[r2SCAN] CaPtPdGa2 in P4/nmm: cell volume V = 186.4 Å³, number of atoms in the cell = 10